Simulation summary

cotunnite-type calcium hydride by PET-OMat-S (machine-learned potential) => conventional cell volume 142.5 Å³, number of formula units Z 4, volume per atom 11.88 Å³
CS2 (carbon disulfide) (Pbcn) by r2SCAN+rVV10 => volume of the unit cell (Z = 4) 310.2 Å³
Pb2HfZrO6 (P4/mmm) by DFT-PBEsol => volume of the conventional unit cell 140.8 Å³, number of formula units Z 1
Mg2PdAl (P63/mmc) by DFT-PBEsol => volume of the conventional unit cell (8 atoms) 142.5 Å³